| formula | symmetry | theory | remark | net magnetic moment [μB/atom] |
|---|---|---|---|---|
| orthorhombic ZrSiO$_{4}$ (zirconium(IV) silicate) | Cmcm | r2SCAN | - | 0.0 |
| hexagonal InRhPr | P$\bar{6}$2m | r2SCAN | 4f moments left out | 0.0 |
| K5CoPoO2 | P4/mmm | r²SCAN+rVV10 | - | 0.0 |
| monoclinic InAsS | P2$_{1}$/m | HSEsol | - | 0.0 |